First-principles data

Q: What does DFT (r2SCAN) give for hexagonal TiNbGa (space group P6₃/mmc, #194)?
A: The interband contribution to ε_2 at 3 eV is 16 and the interband contribution to ε_2 at 5 eV is 10.

Q: What does TPSS give for hexagonal Hf₄AuCuC₂ (space group P6̄m2, #187)?
A: The near-Fermi-level density of states (DOS, window half-width ≈ 0.2 eV) is 0.712 states/eV per atom.

Task: estimate the DFT (r2SCAN) result for AgRhS2 (space group P21/m).
Answer: single-axis rms displacement u_rms (Ag, 298 K) 0.174 Å, single-axis rms displacement u_rms (Rh, 298 K) 0.069 Å and single-axis rms displacement u_rms (S, 298 K) 0.078 Å

Task: estimate the r2SCAN+rVV10 result for tetragonal CuCd₂GaSe₄ (space group I4̄2m, #121).
Answer: pressure derivative of the highest mode frequency 6.1 cm-1/GPa, Grueneisen coefficient of the highest-lying vibrational mode 1.61, lowest mode Grüneisen parameter γ_i, excluding modes below 50 cm-1 -0.6 and bulk modulus 62 GPa

Task: estimate the DFT (r2SCAN) result for orthorhombic Cs₂WO₄ (space group Pnma, #62).
Answer: calculated direct gap E_g^dir 5.53 eV and calculated fundamental gap including spin–orbit effects 5.53 eV

Task: estimate the r2SCAN+rVV10 result for the (101) face of orthorhombic La₂NiBi (space group Pnma, #62) (top layer Bi, then La).
Answer: isotropic surface stress f (tensile positive) 0.7 N/m

Q: What does hybrid DFT (HSE06) give for cubic Co₂CuAl (space group Fm3̄m, #225) (remark: doubtful)?
A: The lowest optical phonon frequency at Γ (imaginary shown as negative) is 178.2 cm⁻¹.

Q: What does DFT (r2SCAN) give for Sr2ZnAl3 (space group Cm)?
A: The ω_p is 3.30 eV, the rms electron group velocity at E_F is 5.40 ×10⁵ m/s, the electrical resistivity times electron MFP is 25.3 ×10⁻¹⁶ Ω m², the ħω_p,min is 2.90 eV, the highest plasma frequency ω_p in any direction is 3.97 eV and the best-axis ρλ is 18.5 ×10⁻¹⁶ Ω m².

Task: estimate the hybrid DFT (HSE06) result for the H interstitial (Hᵢ) in cubic Bi₂Pt₂O₇ (space group Fd3̄m, #227).
Answer: charge-state transition level (+/0) referenced to the VBM 1.59 eV and charge-state transition level (+/0) under the CBM 0.50 eV

Q: What does r2SCAN + SOC give for electrons in Sr2O(CN2) (space group R-3m)?
A: The maximum S²σ/τ at 300 K is 16 ×10¹⁰ W/(m K² s), the maximum S²σ/τ at 600 K is 46 ×10¹⁰ W/(m K² s) and the maximum S²σ/τ at 900 K is 77 ×10¹⁰ W/(m K² s).

Q: What does r2SCAN+U give for monoclinic MnGaF₅ (space group C2/c, #15)?
A: The Weiss constant θ is -15 K.

Q: What does PBEsol+DMFT give for tetragonal Y₂Co₅P₂ (space group P4/mmm, #123) (+3% (001) biaxial strain)?
A: The long-time d-shell moment in the paramagnet (maximum over sites) is 0.531 μB, the maximum equal-time d-shell moment is 1.488 μB and the quasiparticle mass enhancement is 1.645.